When AlPtMgBa [R3m, No. 160] is calculated with r²SCAN, the Ba 5p electron count per atom (filled states) is 6.0, the Ba 5p-band center vs. E_F (occupied states) is -14.25 eV, the Pt 5d electron count per atom (filled states) is 9.3, the Pt 5d-band center vs. E_F (occupied states) is -3.40 eV, the Al 3p electron count per atom (filled states) is 2.8 and the Al 3p-band center vs. E_F (occupied states) is -2.61 eV.

When BaSrTaNbO7 [P1] is calculated with GGA-PBEsol (remark: doubtful: it relaxed to a cell whose proportions differ from the given one's by over 8%), the relative permittivity ε_r (electronic contribution, averaged over directions) is 3.422 and the orientationally averaged refractive index in the long-wavelength limit is 1.850.

When NiY3Si3 [C2/m, No. 12] is calculated with r²SCAN (remark: metallic, and in good metals electrons carry most of the heat), the ratio of bulk modulus to shear modulus is 1.47, the longitudinal acoustic velocity is 6.19 km s⁻¹, the transverse elastic wave velocity v_t is 3.70 km s⁻¹, the average sound velocity is 4.09 km s⁻¹, the characteristic Debye temperature Θ is 451 K and the minimal lattice thermal conductivity (k_min) is 1.0 W/m·K.

We ran r²SCAN+rVV10 on TlLiCs2Br6 [Fm-3m, No. 225] and found that its average volume of cesium atoms by Bader partitioning is 38.2 Å^3, its average volume of lithium atoms by Bader partitioning is 3.9 Å^3, its average volume of thallium atoms by Bader partitioning is 18.9 Å^3 and its average volume of bromine atoms by Bader partitioning is 37.6 Å^3.

When Zn4Au2Ag5 [C2/m, No. 12] is calculated with r²SCAN, the silver 4d density of states at the Fermi energy per eV per silver atom is 0.034, the gold 5d density of states at the Fermi energy per eV per gold atom is 0.056 and the zinc 3d density of states at the Fermi energy per eV per zinc atom is 0.005.

We ran r²SCAN on D022 Ni3V and found that its ρλ figure of merit along the worst transport axis is 12.4 ×10⁻¹⁶ Ω m².

We ran r²SCAN on LaRhZn4 [F-43m] and found that its conduction-band effective mass is 0.41 m_e.

When Cu4RbS3 [P4/mmm, No. 123] is calculated with r²SCAN, the abs. cross section per particle volume (small sphere in water, 400–700 nm) is 5.5 μm²/μm³ and the abs. cross section per particle volume (small sphere in water, 700–1350 nm) is 7.8 μm²/μm³.

We ran HSE on Rb2GeClBr5 [I4mm, No. 107] (+2.4% biaxial strain in the (001) plane) and found that its conduction-band effective mass is 0.47 m_e.

We ran r²SCAN on SmOF [R-3m] (at 300 K) and found that its lattice thermal conductivity κ_L in the a direction is 8.6 W/m·K, its κ_lat (b axis) is 8.6 W/m·K and its LTC along the c-axis is 5.6 W/m·K.

We ran r²SCAN on Cr2NiAg2S6 [C2/m, No. 12] and found that its largest spin magnetic moment in an atom-centered sphere is 2.61 Bohr magnetons.

When Co4Ir3 [P-1] is calculated with r²SCAN, the plasma frequency ω_p is 4.97 eV, the Fermi velocity v_F (rms) is 3.61 ×10⁵ m/s, the interconnect figure of merit ρλ is 8.40 ×10⁻¹⁶ Ω m², the lowest plasma frequency ω_p is 4.79 eV, the plasma frequency along the direction where it is highest is 5.17 eV and the best-axis ρλ is 7.88 ×10⁻¹⁶ Ω m².